According to spline MEAM (force field), 2H-elemental silicon has a conventional cell volume (4 atoms) of 80.27 Å³.

According to r²SCAN, O$_3$SbY (R3m, no. 160) has a cell volume V (hexagonal axes, 15 atoms) of 266.1 Å³ and a volume per atom of 17.74 Å³.

At the r²SCAN+U level, MnO$_6$Sc$_2$V (P1, no. 1) shows a unit cell volume of 111.3 Å³ and a number of formula units Z of 1.

According to r²SCAN, Ge$_2$Si (Pmn2$_1$, no. 31) has a unit cell volume (Z = 4) of 262.5 Å³.

According to PET-OMat-S (machine-learned potential), Cu$_3$V (Fm-3m, no. 225) has a cell volume (16 atoms) of 195.7 Å³.

At the r²SCAN level, BiLaS (P4/nmm, no. 129) shows a unit-cell volume (Z = 2) of 168.9 Å³ and a volume per atom of 28.16 Å³.

At the r²SCAN+D3(BJ)-ATM+SOC level, HfNbPd (P4/nmm) shows a volume of the conventional unit cell (Z = 2) of 107.4 Å³.

At the PBE level, CdHgAsI (R3m) shows a unit-cell volume (hexagonal axes) of 451.4 Å³ and a number of formula units Z of 3.

According to SevenNet-0 (machine-learned potential), Ca$_2$FeN$_2$ (C2/m, no. 12) (remark: not the ground state) has a unit cell volume (Z = 4) of 309.1 Å³.

At the r²SCAN level, Ti3Pd4 (I4/mmm) shows a volume of the unit cell of 217.8 Å³ and a number of atoms in the cell of 14.

At the r²SCAN+rVV10 level, Cs$_2$RhS$_2$ (Ibam, no. 72) shows a volume of the unit cell of 617.0 Å³ and a number of atoms in the cell of 20.

According to EAM (force field), Ti$_4$W (C2/m, no. 12) has a volume of the unit cell (10 atoms) of 174.7 Å³ and a volume per atom of 17.47 Å³.

According to WC, HInS (P-6m2, no. 187) has a volume of the unit cell of 42.75 Å³ and a number of formula units Z of 1.

At the PET-OMAD-S+D3(BJ) (machine-learned potential) level, antiperovskite lithium oxide bromide (Pm-3m, no. 221) shows a volume of the conventional unit cell of 57.85 Å³, a number of atoms in the cell of 5 and a volume per atom of 11.57 Å³.

According to r²SCAN, Bi$_6$O$_{12}$Pb (R-3, no. 148) has a conventional cell volume (hexagonal axes, 57 atoms) of 881.2 Å³ and a volume per atom of 15.46 Å³.

At the r²SCAN level, Fe5CoB2 (Pmn21) shows a cell volume V (16 atoms) of 157.1 Å³.

At the LDA level, Hf2Zr2MoWIr2 (P-4m2) shows a cell volume of 135.3 Å³ and a number of formula units Z of 1.

According to MACE-MPA-0 (machine-learned potential), Li2CaMg3Au6 (Cmmm) has a cell volume of 447.6 Å³ and a number of formula units Z of 2.

According to PBEsol, Ba$_2$HfNbSe$_6$ (P4/mmm, no. 123) has a unit cell volume (10 atoms) of 268.1 Å³.

According to r²SCAN, Ni$_2$P$_3$Ti$_4$ (Amm2, no. 38) has a unit cell volume of 235.4 Å³, a number of formula units Z of 2 and a volume per atom of 13.08 Å³.

At the PBE+D3 level, lithium aluminium chloride (P-4m2, no. 115) shows a unit cell volume of 120.7 Å³, a number of formula units Z of 1 and a volume per atom of 20.12 Å³.

According to r²SCAN, Au$_2$InZr$_2$ (P4/mbm, no. 127) has a unit cell volume (10 atoms) of 206.1 Å³.

At the rev-vdW-DF2 level, Ge$_4$SSe$_3$ (Pm, no. 6) shows a volume of the unit cell of 182.6 Å³ and a number of formula units Z of 1.

According to PBEsol, Ta$_6$W (C2/m, no. 12) has a conventional cell volume (Z = 2) of 243.3 Å³.

At the r²SCAN level, Mg$_3$N$_4$Re (I-42m, no. 121) shows a unit-cell volume of 208.0 Å³ and a number of atoms in the cell of 16.

According to SevenNet-0 (machine-learned potential), CaGeNi (P4/nmm, no. 129) has a unit cell volume (6 atoms) of 116.3 Å³.

According to HISS, Mg$_2$Y (P6/mmm, no. 191) has a unit cell volume of 81.22 Å³ and a number of atoms in the cell of 3.

According to revTPSS, InMg$_5$Pd (P4/mmm, no. 123) has a unit cell volume (7 atoms) of 147.4 Å³.

According to PBEsol, AsGaInP (P3m1, no. 156) has a volume of the unit cell of 288.3 Å³ and a number of formula units Z of 3.

At the r²SCAN level, Cu (Fm-3m) shows a conventional cell volume (4 atoms) of 45.90 Å³ and a volume per atom of 11.48 Å³.

At the MACE-MPA-0 (machine-learned potential) level, Ba$_2$CoLa$_2$O$_{12}$Te$_2$ (R-3, no. 148) shows a cell volume V (hexagonal axes) of 810.4 Å³ and a number of atoms in the cell of 57.

According to PET-MAD-S 1.6 (machine-learned potential), AgAu$_2$Zn$_4$ (R-3m, no. 166) has a volume of the conventional unit cell (hexagonal axes) of 351.6 Å³, a number of atoms in the cell of 21 and a volume per atom of 16.74 Å³.